Ba1 Nb2 O6 Ta2 (P4/mmm, No. 123) by DFT-r2SCAN => partial DOS of Ba 5d states at EF per eV and Ba atom 0.032, partial DOS of Ta 5d states at EF per eV and Ta atom 0.67, partial DOS of Nb 4d states at EF per eV and Nb atom 0.17, partial DOS of O 2p states at EF per eV and O atom 0.033
In1 Ni2 Ru1 Sc4 (R-3m, No. 166) by DFT-r2SCAN => partial DOS of Sc 3d states at EF per eV and Sc atom 0.34, partial DOS of Ni 3d states at EF per eV and Ni atom 0.53, partial DOS of Ru 4d states at EF per eV and Ru atom 0.28, partial DOS of In 5s states at EF per eV and In atom 0.036, partial DOS of In 5p states at EF per eV and In atom 0.36
Ni2B (Fm-3m) by DFT-r2SCAN => partial DOS of Ni 3d states at EF per eV and Ni atom 0.46, partial DOS of B 2p states at EF per eV and B atom 0.15
S2 Zr5 (C2/c, No. 15) by DFT-r2SCAN => partial DOS of Zr 4d states at EF per eV and Zr atom 0.69, partial DOS of S 3p states at EF per eV and S atom 0.048
ZrCuZn2 (Cmcm) by DFT-r2SCAN => partial DOS of Zr 4d states at EF per eV and Zr atom 1.16, partial DOS of Cu 3d states at EF per eV and Cu atom 0.096, partial DOS of Zn 3d states at EF per eV and Zn atom 0.014
Pt5Sn (R32) by DFT-r2SCAN => partial DOS of Pt 5d states at EF per eV and Pt atom 0.71, partial DOS of Sn 5s states at EF per eV and Sn atom 0.11, partial DOS of Sn 5p states at EF per eV and Sn atom 0.17
Cr2 In5 Ti4 (P2/m, No. 10) by DFT-r2SCAN => partial DOS of Ti 3d states at EF per eV and Ti atom 0.70, partial DOS of Cr 3d states at EF per eV and Cr atom 0.42, partial DOS of In 5s states at EF per eV and In atom 0.022, partial DOS of In 5p states at EF per eV and In atom 0.19
Ni3 Pt1 (P6₃/mmc, No. 194) by DFT-r2SCAN => partial DOS of Ni 3d states at EF per eV and Ni atom 0.98, partial DOS of Pt 5d states at EF per eV and Pt atom 0.35
Cr1 Hf2 Pd9 (P4/mmm, No. 123) by DFT-r2SCAN => partial DOS of Hf 5d states at EF per eV and Hf atom 0.29, partial DOS of Cr 3d states at EF per eV and Cr atom 1.52, partial DOS of Pd 4d states at EF per eV and Pd atom 0.18
Ni2Rh3Pt (C2/m) by DFT-r2SCAN => partial DOS of Ni 3d states at EF per eV and Ni atom 1.12, partial DOS of Rh 4d states at EF per eV and Rh atom 1.21, partial DOS of Pt 5d states at EF per eV and Pt atom 0.68
Np1 Te3 (Cmcm, No. 63) by r²SCAN+rVV10 => partial DOS of Np 6d states at EF per eV and Np atom 0.042, partial DOS of Np 5f states at EF per eV and Np atom 0.29, partial DOS of Te 5s states at EF per eV and Te atom 0.017, partial DOS of Te 5p states at EF per eV and Te atom 0.24
CaMgAuGa (Cmc21) by DFT-r2SCAN => partial DOS of Ca 3d states at EF per eV and Ca atom 0.39, partial DOS of Au 5d states at EF per eV and Au atom 0.063, partial DOS of Ga 4s states at EF per eV and Ga atom 0.029, partial DOS of Ga 4p states at EF per eV and Ga atom 0.58
Cd2 Ga2 Gd3 Mg1 Pd1 (Amm2, No. 38) by DFT-r2SCAN => partial DOS of Gd 5d states at EF per eV and Gd atom 0.78, partial DOS of Gd 4f states at EF per eV and Gd atom 0.043, partial DOS of Pd 4d states at EF per eV and Pd atom 0.091, partial DOS of Cd 4d states at EF per eV and Cd atom 0.013, partial DOS of Ga 4s states at EF per eV and Ga atom 0.014, partial DOS of Ga 4p states at EF per eV and Ga atom 0.53
Ga1 Np1 U1 (P-1, No. 2) by DFT-r2SCAN => partial DOS of U 6d states at EF per eV and U atom 0.25, partial DOS of U 5f states at EF per eV and U atom 1.70, partial DOS of Np 6d states at EF per eV and Np atom 0.21, partial DOS of Np 5f states at EF per eV and Np atom 1.15, partial DOS of Ga 4s states at EF per eV and Ga atom 0.020, partial DOS of Ga 4p states at EF per eV and Ga atom 0.17
Ca1 Ir1 Sn1 (P4/nmm, No. 129) by r²SCAN+rVV10 => partial DOS of Ca 3d states at EF per eV and Ca atom 0.44, partial DOS of Ir 5d states at EF per eV and Ir atom 0.34, partial DOS of Sn 5s states at EF per eV and Sn atom 0.017, partial DOS of Sn 5p states at EF per eV and Sn atom 0.38
YPdSi (Pmmn) by DFT-r2SCAN => partial DOS of Y 4d states at EF per eV and Y atom 0.36, partial DOS of Pd 4d states at EF per eV and Pd atom 0.16, partial DOS of Si 3p states at EF per eV and Si atom 0.28